First-principles data

* Sr3CoIrO6 in R-3c, (11-20) face, 2 Sr termination above 2 O, from the bulk band edges: r2SCAN surface ionization potential 2.3 eV
* BaRuO4F in P-1, (010) face, O termination above O, from the bulk band edges: r2SCAN surface ionization potential 6.1 eV
* Cs3AlO3 in P21/c, (010) face: r2SCAN surface ionization potential 2.4 eV
* pyrite-type SnN2, (001) face, 10.2 Å slab: r2SCAN surface ionization potential 4.2 eV
* Zr2Se3Te in Cc, sheet, 2 layers: r²SCAN+rVV10 surface ionization potential 5.5 eV
* ternary skutterudite Rh2Ge3Se3, (11-20) face, Se termination above Ge2Se2, from the bulk band edges: HSE06 surface ionization potential 4.9 eV
* SrZrSe3 in Pnma, (101) surface, ending in Se over Sr, from the bulk band edges: HSE06 surface ionization potential 5.5 eV
* MgCoP4O12 in C2/c, (001) face, O termination above O and O, from the bulk band edges: HSE06 surface ionization potential 9.2 eV
* C3H12NNaO8P2 in P-1, (001) face, H termination above O (out of HO), H (out of HO), HO and 2 H, from the bulk band edges: r²SCAN+rVV10 surface ionization potential 5.5 eV
* Ag2P2O7 in C2/m, (110) surface, ending in 2 O over Ag, from the bulk band edges: r2SCAN surface ionization potential 6.8 eV
* BaCuTe2O7 in Ama2, (010) face, Ba termination above 2 O, from the bulk band edges: r2SCAN surface ionization potential 4.5 eV
* TlCdBr3 in Pnma, (101) face, Br termination above Tl, from the bulk band edges: HSE06 surface ionization potential 6.9 eV